DFT results

| Crystal | Space group | Functional | Result |
|---|---|---|---|
| monoclinic Sr4RhGa | C2/c | r2SCAN | unit cell volume 835.7 Å³; number of formula units Z 4; volume per atom 34.82 Å³ |
| Pt2O2(SeO3) | P21/m | r2SCAN+rVV10 | unit-cell volume 202.6 Å³; number of formula units Z 2 |
| monoclinic Pd5Bi2 | C2/m | r2SCAN+rVV10 | cell volume V 497.3 Å³; number of formula units Z 4 |
| ThCoC2 | Amm2 | r2SCAN | unit cell volume (8 atoms) 105.0 Å³ |